Computed values

[r²SCAN] Sr2MgZn4Ge3 (strontium magnesium zinc germanide) (P-4m2): per-atom electron population of the occupied Zn(3d) states = 10, mean energy of the filled zinc 3d states measured from the Fermi level = -7.68 eV, per-atom electron population of the occupied Ge(4s) states = 1.7, mean energy of the filled germanium 4s states measured from the Fermi level = -8.71 eV, per-atom electron population of the occupied Ge(4p) states = 4.1, mean energy of the filled germanium 4p states measured from the Fermi level = -2.76 eV
[r²SCAN] Y2Sc2Ga2O (yttrium scandium gallium oxide) (I4/mmm): per-atom electron population of the occupied Y(4d) states = 1.8, mean energy of the filled yttrium 4d states measured from the Fermi level = -2.05 eV, per-atom electron population of the occupied Sc(3d) states = 1.7, mean energy of the filled scandium 3d states measured from the Fermi level = -2.60 eV, per-atom electron population of the occupied Ga(4s) states = 1.2, mean energy of the filled gallium 4s states measured from the Fermi level = -6.37 eV
[r2SCAN+rVV10] BrCl2K7O2 (I4/mmm): per-atom electron population of the occupied K(3p) states = 6.0, centre of gravity of the occupied K 3p states with respect to the top of the valence band = -14.12 eV, per-atom electron population of the occupied O(2p) states = 5.4, centre of gravity of the occupied O 2p states with respect to the top of the valence band = -0.55 eV, per-atom electron population of the occupied Br(4p) states = 5.7, centre of gravity of the occupied Br 4p states with respect to the top of the valence band = -4.15 eV
[r2SCAN+rVV10] C16H36N4NiO4P2S4 (P-1): per-atom electron population of the occupied N(2p) states = 3.6, centre of gravity of the occupied N 2p states with respect to the top of the valence band = -4.85 eV, per-atom electron population of the occupied H(1s) states = 0.6, centre of gravity of the occupied H 1s states with respect to the top of the valence band = -5.54 eV, per-atom electron population of the occupied Ni(3d) states = 8.8, centre of gravity of the occupied Ni 3d states with respect to the top of the valence band = -1.01 eV
[r²SCAN] La3AgIn2 intermetallic (P4/mmm): per-atom electron population of the occupied In(5s) states = 1.2, mean energy of the filled indium 5s states measured from the Fermi level = -5.27 eV, per-atom electron population of the occupied In(5p) states = 2.0, mean energy of the filled indium 5p states measured from the Fermi level = -1.38 eV
[r2SCAN+rVV10] AsCl13NbP (Cmc2_1): per-atom electron population of the occupied Nb(4d) states = 3.4, per-atom electron population of the occupied As(4s) states = 1.8, centre of gravity of the occupied As 4s states with respect to the top of the valence band = -8.97 eV, per-atom electron population of the occupied As(4p) states = 2.3, per-atom electron population of the occupied P(3p) states = 2.5, per-atom electron population of the occupied Cl(3p) states = 5.3
[r²SCAN] Sc3Pd12Sn intermetallic (P4/mmm): per-atom electron population of the occupied Sc(3d) states = 1.7, mean energy of the filled scandium 3d states measured from the Fermi level = -2.55 eV, per-atom electron population of the occupied Pd(4d) states = 9.3, mean energy of the filled palladium 4d states measured from the Fermi level = -2.71 eV, per-atom electron population of the occupied Sn(5s) states = 1.4, mean energy of the filled tin 5s states measured from the Fermi level = -7.45 eV
[r²SCAN] Ba2Au3Zn4Sn intermetallic (P-4m2): per-atom electron population of the occupied Ba(5p) states = 6.0, mean energy of the filled barium 5p states measured from the Fermi level = -13.78 eV, per-atom electron population of the occupied Au(5d) states = 9.8, mean energy of the filled gold 5d states measured from the Fermi level = -4.73 eV, per-atom electron population of the occupied Zn(3d) states = 10, mean energy of the filled zinc 3d states measured from the Fermi level = -7.51 eV
[r²SCAN] ScCuSi (P63mc): per-atom electron population of the occupied Sc(3d) states = 2.0, mean energy of the filled scandium 3d states measured from the Fermi level = -2.64 eV, per-atom electron population of the occupied Cu(3d) states = 9.7, mean energy of the filled copper 3d states measured from the Fermi level = -3.98 eV, per-atom electron population of the occupied Si(3p) states = 3.5, mean energy of the filled silicon 3p states measured from the Fermi level = -3.24 eV
[r2SCAN+rVV10] CsTl2YI6 (cesium thallium yttrium iodide) (R3): per-atom electron population of the occupied I(5p) states = 5.4, centre of gravity of the occupied I 5p states with respect to the top of the valence band = -1.52 eV